Calculated properties

CsNa2VSe4 [I-42m, No. 121] by r2SCAN+rVV10 → hull distance 40 meV per atom, E_coh 3.47 eV atom⁻¹, mass density 3.65 g cm⁻³
Ti2Ir [Cmcm, No. 63] by DFT (r2SCAN) → interband part of Im ε(ω) at a photon energy of 3 eV 19, interband part of Im ε(ω) at a photon energy of 5 eV 13
Tl3La3US8 [R-3m] by r2SCAN+rVV10 → separation of the two highest valence bands in the VBM spin channel 0.04 eV
ZrCr2 on β-Ga2O3(-201) by DFT (r2SCAN) → interface energy per unit area -3.19 J m-2